{"formula": "Ti6VRh5", "sg": "Cmmm", "xc": "r2SCAN", "DOS at the Fermi level [per eV per atom]": 0.71}
{"formula": "VZnN2", "sg": "Pna21", "case": "double counting: following, bands: pbesol, kelvin: 600", "xc": "PBEsol+DMFT at 600 K", "minimum of the magnetic-ion character at the VBM and at the CBM (DMFT, 0 if gapless or if the gap is set by a wide band) [%]": 0.00}
{"formula": "VSiO3", "sg": "Cmcm", "xc": "r2SCAN+U", "maximum atomic magnetic moment μ_max [Bohr magnetons]": 2.26, "μ_0M [T]": 0.00, "E(lowest non-FM order) − E(FM) [meV per magnetic atom]": -108}
{"formula": "La4Ni2N", "sg": "C2/m", "xc": "r2SCAN", "real permittivity ε′ at 633 nm": 0.27, "imaginary part of the dielectric constant at a wavelength of 633 nm": 17}
{"formula": "Na3SbO3", "sg": "I-43m", "xc": "r2SCAN", "ratio of bulk modulus to shear modulus": 1.39, "longitudinal elastic wave velocity (v_l) [km/s]": 4.89, "sound velocity v_T (shear mode) [km/s]": 2.96, "v_m [km/s]": 3.27, "characteristic Debye temperature Θ [K]": 394, "amorphous limit of the lattice thermal conductivity [W/m·K]": 0.98}
{"formula": "Sc2HgSe2Te2", "sg": "C2", "xc": "HSE06", "ρ [g/cm^3]": 4.926, "⟨d_NN⟩ [angstrom]": 2.658, "unit cell dimension a [angstrom]": 8.676, "length of lattice vector b [angstrom]": 12.27, "lattice constant c [angstrom]": 6.109, "β (conventional cell) [degrees]": 133.1}
{"formula": "MoPd", "sg": "Pmma", "xc": "PBEsol", "wavenumber of the lowest-lying optical phonon at the Brillouin zone centre (negative if imaginary) [cm^-1]": 99.56}
{"formula": "Al2Zr8C3N3", "sg": "P-3m1", "case": "neutral N vacancy (site 1 of 2), 48 atoms/cell", "xc": "PBEsol", "N(E) within ~0.4 eV of E_F [states/eV per atom]": 0.325}